DFT results

crystal & space group & case & method & remark & result \\
\hline
Na$_{4}$CdTeO$_{6}$ & C2, No. 5 & - & r²SCAN & - & n(Cd 4d) per atom summed over filled states 10; occupied Cd 4d band center relative to the valence band maximum -6.32 eV; n(Te 5s) per atom summed over filled states 0.7; occupied Te 5s band center relative to the valence band maximum -8.90 eV; n(Te 5p) per atom summed over filled states 1.3; occupied Te 5p band center relative to the valence band maximum -4.58 eV \\
Y$_{4}$Ru$_{2}$Rh & R-3m, No. 166 & - & r²SCAN & - & EFG tensor eigenvalue V$_{zz}$ for Ru -0.97 ×10²¹ V/m²; Ru quadrupolar asymmetry parameter η$_{Q}$ 0.00; Ru quadrupolar coupling magnitude 10.8 MHz; highest-frequency Ru NQR line 3.25 MHz; EFG tensor eigenvalue V$_{zz}$ for Rh 0.50 ×10²¹ V/m²; Rh quadrupolar asymmetry parameter η$_{Q}$ 0.00 \\
CaHf(AsO$_{4}$)$_{2}$ & I-4m2, No. 119 & 300 K & r²SCAN & - & lattice thermal conductivity 7.4 W m-1 K-1; isotope-pure lattice thermal conductivity (LTC) 7.5 W m-1 K-1; lattice thermal conductivity κ$_{L}$ for 100 nm grains 5.0 W m-1 K-1; phonon thermal diffusivity 3.0 mm²/s; isochoric heat capacity per unit volume 2.46 MJ/(m³ K); heat-capacity-weighted mean anharmonic linewidth relative to frequency (%) 1.7 \\
Be2SnGeP4 & I-4 & -1% biaxial strain in the (001) plane & GGA-PBEsol & - & frequency of the lowest Γ-point optical mode (negative values denote imaginary frequencies) 110.5 cm⁻¹ \\
Bi2Sb2S2Te3Se & Cm & - & r²SCAN+D3(BJ) & doubtful & directionally averaged hole effective mass (harmonic mean) 0.473 m0 \\
Y$_{4}$SbTe$_{7}$ & P-4m2, No. 115 & - & r²SCAN+rVV10 & - & volume-normalised absorption cross-section of a small spherical particle in water over 400–700 nm 12 μm²/μm³; volume-normalised absorption cross-section of a small spherical particle in water over 700–1350 nm 10 μm²/μm³ \\
CaNa$_{2}$Se$_{2}$ & P-3m1, No. 164 & in the unit cell of CaAg$_{2}$Se$_{2}$ & PBEsol+D3(BJ) & - & electron band mass 0.21 m0 \\
Bi$_{2}$NiF$_{8}$ & C2/m, No. 12 & - & r²SCAN+U+rVV10 & - & volume per atom 13 Å³ per atom \\
non-crystalline Ge$_{0.19}$Te$_{0.72}$S$_{0.09}$ & - & - & r²SCAN+rVV10 & a learned potential made the glass; this method failed its lab check; its conductivities tend to be low & Allen–Feldman κ at 600 K 0.124 W m-1 K-1 \\
Bi$_{2}$AlCrO$_{6}$ & R3, No. 146 & - & r²SCAN+U shifted to the HSE06 gap & - & direct absorption onset at α = 1 μm⁻¹ 4.08 eV; calculated absorption onset relative to the band gap 0.39 eV; direct absorption onset at α = 10 μm⁻¹ 4.42 eV; direct contribution to the absorption coefficient at 589 nm 0.00 per μm; ideal solar cell efficiency for a 0.5 μm thick absorber with direct absorption only 0.1 % \\
Li$_{3}$CoGa$_{3}$O$_{8}$ & R-3m, No. 166 & - & r²SCAN+U & - & Co quadrupolar coupling magnitude 151 MHz; highest-frequency Co NQR line 32.4 MHz; EFG tensor eigenvalue V$_{zz}$ for Ga 3.19 ×10²¹ V/m²; Ga quadrupolar asymmetry parameter η$_{Q}$ 0.09; Ga quadrupolar coupling magnitude 13.2 MHz; highest-frequency Ga NQR line 6.61 MHz \\
Ag$_{3}$PdF$_{8}$ & R-3m, No. 166 & - & r²SCAN & - & CIELAB lightness 50; a* (CIELAB colour) -9; b* 9; colour coordinate C* (CIELAB) 13 \\
ZnGaAsS & R3m, No. 160 & 600 K & r²SCAN & - & κ$_{L}$ ∥ a (within one 100 nm grain) 4.9 W m-1 K-1; κ$_{L}$ along b in a single 100 nm grain 4.9 W m-1 K-1; phonon thermal conductivity in the c direction inside one 100 nm grain 4.6 W m-1 K-1 \\
cubic AgCl$_6$IrRb$_2$ & Fm$\bar{3}$m & - & r²SCAN+rVV10 & - & average QTAIM charge of Rb 0.88 e; average QTAIM charge of Ag 0.72 e; average QTAIM charge of Ir 1.02 e; average QTAIM charge of Cl -0.58 e \\
SrCaZr$_{2}$O$_{6}$ & Cmmm, No. 65 & - & r²SCAN & - & electron density-of-states effective mass 1.0 m0; conduction band effective density of states N$_{c}$ at 300 K 2.5e+19 cm^-3; energy difference between the first and second conduction bands 0.00 eV; effective mass of a hole (m*$_{h}$) 1.6 m0; valence band DOS mass 2.4 m0; 300 K effective density of valence-band states N$_{V}$ 9.3e+19 cm^-3 \\
AgSi$_{2}$Te$_{4}$ & C2, No. 5 & non-spin-polarized & r²SCAN+rVV10 & - & formation enthalpy 0.0 eV/atom \\
P63/mmc MoTe2(0001) on Pnma TaVO5(010) & - & - & r²SCAN+rVV10 & - & separation work 0.26 J m⁻²; minimum atom–atom distance between film and substrate 3.07 Å; interface dipole (ID) -1.35 eV \\
RbCdAsCl$_{6}$ & P312, No. 149 & - & r²SCAN+rVV10 & - & Cl quadrupolar coupling magnitude 21.9 MHz; highest-frequency Cl NQR line 12.3 MHz \\
CoCu2Ni2 & I4mm & - & EAM (force field) & - & volume per atom 11 Å³ per atom \\
Ca$_{2}$Ag$_{3}$Sn & R-3m, No. 166 & - & optB88-vdW & - & calculated bandgap 0.0 eV \\
Sc$_{2}$Pt$_{3}$In$_{2}$ & C2/m, No. 12 & - & r²SCAN & - & n(In 5p) per atom summed over filled states 2.2; mean energy of the filled indium 5p states measured from the Fermi level -3.65 eV \\
Y3Ni2Ga7 & Cmmm & - & r²SCAN & - & n(Ga 4p) per atom summed over filled states 2.2; mean energy of the filled gallium 4p states measured from the Fermi level -2.89 eV \\
brannerite-type CdV$_{2}$O$_{6}$ & C2/m, No. 12 & vanadium-on-Cd antisite, defect formation energy minimized over growth conditions & r²SCAN with HSE06 band edges & further charges may be stable & E$_{form}$ at the VBM (q = +3) -5.75 eV; E$_{form}$ at the VBM (q = +2) -3.75 eV; E$_{form}$ at the VBM (q = +1) -2.01 eV; E$_{form}$ at the VBM (q = 0) 0.66 eV \\
AgFe$_{2}$AlTe$_{4}$ & I-42m, No. 121 & - & r²SCAN+rVV10 & - & largest site-resolved magnetic moment 3.28 μB; μ_0M_s 0.00 T; min(E$_{non}$-FM) − E$_{FM}$ -125 meV per magnetic atom \\